formula, space group, case, functional, result
orthorhombic LaK2Cl5, Pnma, -, r²SCAN+rVV10 shifted to the HSE06 gap, refractive index along the a axis at 589 nm 1.72; refractive index for 589 nm light polarised parallel to the b-axis 1.72; nc(589 nm) 1.73
C2H6N4NaO4P, C2/c, electrons, r²SCAN with spin–orbit coupling, peak τ-scaled power factor σS²/τ at 300 K 6.6 ×10¹⁰ W/(m K² s); peak τ-scaled power factor σS²/τ at 600 K 14 ×10¹⁰ W/(m K² s); peak τ-scaled power factor σS²/τ at 900 K 18 ×10¹⁰ W/(m K² s)
Rb2SrCd2S4, C2/m, +2% biaxial strain in the (001) plane, r2SCAN, "wavenumber of the lowest-lying optical phonon at the Brillouin zone centre (negative if imaginary) 42.66 cm^-1; orientationally averaged electronic relative permittivity εr,∞ 4.022; static refractive index n(0) averaged over directions 2.006"
trigonal CrMnYO6, P-31c, -, HSE06, ion-clamped dielectric constant 6.48; real part of the refractive index 2.55; birefringence 0.550; sub-bandgap reflectance 0.190; electronic polarizability 15.6 Å³ per formula unit
tetragonal Hg2AcF8, I422, -, HSE06, calculated energy gap 0.00 eV
pyrite-type PdS2, Pa-3, -, r2SCAN, ε1 at 633 nm 3.4; ε″(633 nm) 3.1
CdZn4Te4S, Imm2, electrons, r²SCAN with spin–orbit coupling, thermoelectric power at 600 K and a carrier density of 1e+18 cm⁻³ -322 uV/K; thermoelectric power at 600 K and a carrier density of 1e+19 cm⁻³ -146 uV/K; thermoelectric power at 600 K and a carrier density of 1e+20 cm⁻³ -58 uV/K
trigonal Al2Fe7, P-3m1, at 3 GPa, r2SCAN, magnetic moment 1.89 μB/atom